NbTiCo10 (R-3, No. 148) / DFT (PBEsol) (remark: another spin order may be lower) / total magnetic moment 10.41 μB/formula unit
molybdenum trichloride (MoCl3) (R-3c, No. 167) / DFT (PBEsol) / total magnetic moment 0.00 μB/formula unit
KMn7O12 (Im-3, No. 204) / r2SCAN meta-GGA / total magnetic moment 26.0 μB/formula unit
Na2Mg2Si2O7 (C2, No. 5) / r2SCAN meta-GGA / total magnetic moment 0.00 μB/formula unit
Y4Fe4B3C (I4mm, No. 107) / HSE06 hybrid DFT (remark: another spin order may be lower) / total magnetic moment 7.59 μB/formula unit
Rb4Ce3InSe8 (R-3m, No. 166) / r²SCAN+rVV10 / total magnetic moment 2.9 μB/formula unit
WMn2InB4 (Pmmm, No. 47) / DFT-LDA (remark: another spin order may be lower) / total magnetic moment 1.42 μB/formula unit
PbMn(SeO4)2 (R32, No. 155) / r²SCAN+U / total magnetic moment 5.00 μB/formula unit